Calculated properties

compound	symmetry	theory	result
Li$_{2}$LaYTe$_{4}$	#10	PBEsol	unit cell volume 231.1 Å³; number of formula units Z 1
Pt$_{3}$Ni$_{5}$	#65	EAM (force field)	unit-cell volume (Z = 2) 192.0 Å³
Ba2TiMoO6	Fm-3m, no. 225	PBE	cell volume 533.1 Å³; number of atoms in the cell 40
Be$_{5}$ZnAs$_{2}$Se$_{3}$	#119	r²SCAN+rVV10	cell volume (22 atoms) 367.4 Å³; volume per atom 16.70 Å³
GeSiTe$_{3}$	#14	r²SCAN+D4	unit-cell volume 668.8 Å³; number of formula units Z 4
Cs$_{2}$PbGe$_{2}$Te$_{4}$	#12	PBEsol	volume of the unit cell (18 atoms) 644.8 Å³
RhSn$_{2}$	#62	r2SCAN	cell volume 242.4 Å³; number of atoms in the cell 12
CmS$_{2}$	#11	PBEsol+D4	unit cell volume 113.4 Å³; number of atoms in the cell 6
NaAsH$_{2}$	#8	PBE0	unit cell volume (8 atoms) 135.3 Å³
ZnSnSeTe	P-6m2	rev-vdW-DF2	unit-cell volume 279.2 Å³; number of atoms in the cell 8; volume per atom 34.90 Å³
SrAlGaB2O7	R3	r2SCAN	volume of the unit cell (hexagonal axes) 514.1 Å³; number of atoms in the cell 36
Ru2GaP	P4/mmm	r2SCAN	cell volume 51.52 Å³; number of atoms in the cell 4